Calculated properties

Formula & Space group & Method & Result \\
\hline
CaPo & Fm-3m & r2SCAN+rVV10 & unit cell volume (8 atoms) 274.9 Å³ \\
Ta2BP & R-3m & DFT (r2SCAN) & volume of the unit cell (hexagonal axes) 169.4 Å³; number of atoms in the cell 12 \\
B2 AuY & - & HSE06+D3 & unit cell volume 43.90 Å³; number of atoms in the cell 2 \\
lead gallium niobium oxide Pb2GaNbO6 & Cm & DFT (r2SCAN) & unit cell volume 515.2 Å³; number of atoms in the cell 40 \\
AlSI & Pca21 & DFT (r2SCAN) & volume of the conventional unit cell (Z = 4) 390.7 Å³; volume per atom 32.56 Å³ \\
AgTl4Br4F & Immm & HSE06+D3 & volume of the unit cell 613.2 Å³; number of formula units Z 2; volume per atom 30.66 Å³ \\
CuZn2GaTe4 & I-42m & DFT (PBEsol) & unit cell volume 438.0 Å³; number of atoms in the cell 16 \\
ZrAg3S4 & P-43m & MS2 & unit cell volume 223.6 Å³; number of formula units Z 1; volume per atom 27.95 Å³ \\
Mg4Ir8Al3Si & Pm-3m & r2SCAN+rVV10 & unit-cell volume (16 atoms) 218.1 Å³; volume per atom 13.63 Å³ \\
RhSr2Se3F & Pc & DFT (r2SCAN) & unit-cell volume 1320 Å³; number of atoms in the cell 56; volume per atom 23.57 Å³ \\
beryllium scandium thorium oxide Be3Sc2Th3O12 & Ia-3d & DFT (r2SCAN) & cell volume 1869 Å³; number of formula units Z 8; volume per atom 11.68 Å³ \\
lead zinc sulfide PbZn4S5 & I4/mmm & DFT (PBEsol) & volume of the unit cell (20 atoms) 361.5 Å³ \\
Hf2ZnGa3 intermetallic & R-3m & DFT (PBEsol) & unit-cell volume (hexagonal axes, Z = 3) 290.6 Å³; volume per atom 16.14 Å³ \\
Ba2HOBr & P3m1 & r2SCAN+rVV10 & volume of the conventional unit cell (Z = 1) 129.6 Å³ \\
ZnCa2AsSb & Cmc21 & DFT (PBEsol) & volume of the unit cell (Z = 4) 496.5 Å³ \\
BeZn3Cd2S4Se2 & P1 & hybrid DFT (HSE06) & volume of the unit cell (12 atoms) 257.4 Å³ \\
La3In2Ga & P-3m1 & PET-OMAD-S (machine-learned potential) & cell volume (Z = 1) 167.6 Å³; volume per atom 27.93 Å³ \\
Ga2NiIr2Zr3Mg & Amm2 & SOGGA & unit cell volume 300.2 Å³; number of atoms in the cell 18 \\
TaZrSi2Te2 & Imma & SCAN+rVV10 & unit-cell volume 519.1 Å³; number of formula units Z 4 \\
copper silver chloride Cu3AgCl4 & P-43m & DFT-LDA & volume of the conventional unit cell (Z = 1) 156.2 Å³ \\
InGa5Te6 & Cm & PBE+D3(BJ) & cell volume 737.4 Å³; number of formula units Z 2 \\
NaPrMn2Se4 & Imma & DFT (r2SCAN) & conventional cell volume (32 atoms) 751.4 Å³ \\
Zr4CoGa intermetallic & P4/mcc & DFT (r2SCAN) & unit cell volume (12 atoms) 233.6 Å³; volume per atom 19.47 Å³ \\
CdBe3Se3Te & R3m & revTPSS & volume of the conventional unit cell (hexagonal axes) 510.2 Å³; number of formula units Z 3 \\
aurivilliusite (Hg2OI) & - & PBE+D3(BJ) & volume of the unit cell (Z = 8) 829.7 Å³ \\
palladium monosilicide & F-43m & DFT (r2SCAN) & cell volume 158.2 Å³; number of atoms in the cell 8 \\
Nb4W3 intermetallic & R-3m & DFT (r2SCAN) & unit cell volume (hexagonal axes) 354.9 Å³; number of formula units Z 3; volume per atom 16.90 Å³ \\
Sn4CdSSe4 & Imm2 & DFT (PBEsol) & cell volume V 523.1 Å³; number of atoms in the cell 20; volume per atom 26.16 Å³ \\
scandium sulfide Sc2S & P63mc & r2SCAN+SOC & conventional cell volume 124.2 Å³; number of formula units Z 2 \\
Ti6VMoC4 & R3m & hybrid DFT (HSE06) & conventional cell volume (hexagonal axes) 449.5 Å³; number of formula units Z 3 \\
PtPdNi2 intermetallic & Pmmm & MACE-MPA-0 (machine-learned potential) & unit cell volume 53.22 Å³; number of atoms in the cell 4 \\
lanthanum titanium ruthenium oxide La2TiRuO6 & P4/mmm & MACE-MPA-0 (machine-learned potential) & unit cell volume 125.8 Å³; number of formula units Z 1 \\